First-principles data

Within r2SCAN+rVV10, NH4Eu(SO4)2 (space group P21/c) is found to have a magnetisation μ_0M of 0.43 T.

Within r2SCAN+U, K5U2Cl12 (space group C2/m) is found to have a magnetisation μ_0M of 0.11 T and a P(E_F) of 100 %.